DFT results

Formula	Symmetry	Functional	Result
Mo4RhPt	F-43m	TM	volume of the unit cell (24 atoms) 375.4 Å³
L12 FePt3	Pm-3m	r2SCAN	volume of the unit cell 58.60 Å³; number of atoms in the cell 4; volume per atom 14.65 Å³
AlPdO₂	#166	HSE12	volume of the unit cell (hexagonal axes) 122.8 Å³; number of atoms in the cell 12
Al₃PAs₂	#156	SevenNet-l3i5 (machine-learned potential)	volume of the unit cell (12 atoms) 270.3 Å³
WAl₂O₅	#5	r2SCAN	volume of the unit cell 1518 Å³; number of formula units Z 20
Rb₂TeBr₆	#225	LDA	volume of the unit cell 1132 Å³; number of atoms in the cell 36
Ni₃Y₂P₄	#115	r2SCAN	volume of the unit cell (9 atoms) 136.0 Å³
Cu4ZrPd3	Im-3m	PET-OMat-S (machine-learned potential)	volume of the unit cell 229.6 Å³; number of formula units Z 2; volume per atom 14.35 Å³